Computed values

tetragonal intermetallic Rh₄NiPtZn₆ (No. 139)
functional: r²SCAN
formation enthalpy: -0.44 eV per atom

orthorhombic potassium oxopentachlororhenate(V) (No. 62)
functional: r2SCAN+rVV10
formation enthalpy: -1.68 eV per atom

orthorhombic intermetallic Ce₃Os (No. 62)
functional: r²SCAN
formation enthalpy: -0.14 eV per atom

orthorhombic lanthanum gallium selenide (La₂GaSe) (No. 63)
functional: r2SCAN+rVV10
formation enthalpy: -1.47 eV per atom

trigonal calcium magnesium nickel arsenide (Ca₃Mg₂Ni₂As₄) (No. 164)
functional: r²SCAN
formation enthalpy: -0.97 eV per atom

cubic radium magnesium molybdenum oxide (Ra₂MgMoO₆) (No. 225)
functional: r²SCAN
formation enthalpy: -2.80 eV per atom

Cu24Fe2O15 (C2)
functional: r2SCAN+U
formation enthalpy: -0.68 eV per atom

orthorhombic francium arsenide (Fr₂As₃) (No. 69)
functional: GGA-PBEsol
formation enthalpy: -0.37 eV per atom

Y2ZnGe2 (C2/m)
functional: r²SCAN
formation enthalpy: -0.79 eV per atom

tetragonal ScPtGe₂As₅ (No. 129)
functional: r2SCAN+rVV10
formation enthalpy: -0.36 eV per atom

chalcopyrite cadmium silicon arsenide
functional: r2SCAN+rVV10
formation enthalpy: -0.19 eV per atom
measured: formation enthalpy = -74.5 kJ/mol, or -0.193 eV/atom

Ca3MoO6 (R-3)
functional: r²SCAN
formation enthalpy: -2.95 eV per atom